Simulation summary

Formula	Space group	Case	Method	Remark	Result
C₆H₁₈Mn₂O₁₆	P1̄, No. 2	-	r2SCAN+U+rVV10	-	energy above hull 49 meV/atom; density 2.09 g/cm³
Ag₂ZnSiTe₄	I4̄2m, No. 121	-	BLYP	doubtful: it includes the strain energy of another functional's geometry	formation energy -0.13 eV per atom
Mg₂NiPd	Fm3̄m, No. 225	lattice fixed to that of Mg₂NiCu	PET-OMat-S (machine-learned potential)	-	lowest optical phonon at the zone centre (negative if imaginary) 136.3 cm⁻¹
MnCo5Ge3	P63/mcm	-	r2SCAN	the magnetic order is undecided	largest atomic moment 3.39 μB; magnetisation 0.57 T; size of the spin polarisation at Fermi level 10 %; lead of parallel spins over the best other order -33 meV per magnetic atom